Simulation summary

With r²SCAN, we obtain for B1 niobium carbide (remark: doubtful) a DOS within ~0.4 eV of E<sub>F</sub> of 0.342 states/eV per atom.

Calculations on a Zr substitutional on Hf (ZrHf) (next to 6 S) in HfSSe in P-3m1, trigonal (1-in-8 replacement) with LDA yield a computed gap between the highest occupied and lowest unoccupied levels of 0.176 eV and a computed largest energy gap near the Fermi level of 0.264 eV.